DFT results

PBE predicts that rhombohedral Cr2BiInO6 [R3] has a volume of the conventional unit cell (hexagonal axes) of 367.3 Å³ and a number of formula units Z of 3.
PBEsol gives tetragonal GaNi5As [P4/mmm] a conventional cell volume (7 atoms) of 82.53 Å³.
AM05 predicts that cubic CuY [Pm-3m] has a unit cell volume (Z = 1) of 39.50 Å³.
SevenNet-l3i5+D3(BJ) (machine-learned potential) predicts that monoclinic Ba5B3O9F [Cm] has a unit-cell volume of 635.4 Å³ and a number of formula units Z of 2.
PBEsol predicts that rhombohedral AuAg3S2 [R-3m] has a cell volume V (hexagonal axes) of 442.2 Å³, a number of formula units Z of 3 and a volume per atom of 24.57 Å³.
HSE06 predicts that rhombohedral HfZnO3 [R3c] (remark: doubtful: two programs disagree under PBEsol) has a unit-cell volume (hexagonal axes) of 344.8 Å³ and a number of formula units Z of 6.
r2SCAN-L predicts that orthorhombic Ni4B3 [Pnma] has a cell volume of 234.4 Å³ and a number of atoms in the cell of 28.
MACE-MPA-0 (machine-learned potential) predicts that beta-sodium acid sulfate has a unit cell volume of 353.4 Å³ and a number of formula units Z of 4.
r2SCAN gives monoclinic MoCrP8 [C2] a unit cell volume of 312.7 Å³ and a number of formula units Z of 2.
HSE06 predicts that orthorhombic TlO4Cl has a volume of the conventional unit cell (Z = 4) of 433.2 Å³.
PET-OMat-S (machine-learned potential) gives hexagonal IrNi2 [P-6m2] a unit-cell volume of 74.35 Å³ and a number of atoms in the cell of 6.
LDA predicts that trigonal AlYN2 [P3m1] has a unit-cell volume (Z = 1) of 55.16 Å³.
r2SCAN predicts that hexagonal Ti4GeN3 [P6_3/mmc] has a volume of the conventional unit cell of 177.4 Å³ and a number of formula units Z of 2.
PBEsol predicts that double perovskite dicesium sodium yttrium hexachloride has a volume of the conventional unit cell (Z = 4) of 1204 Å³.
HSE06 predicts that rhombohedral NbIO6 [R-3] has a unit cell volume (hexagonal axes, 24 atoms) of 302.6 Å³.
r2SCAN-L predicts that tetragonal SnMgCs2Se4 [I-42m] has a cell volume V (16 atoms) of 530.7 Å³ and a volume per atom of 33.17 Å³.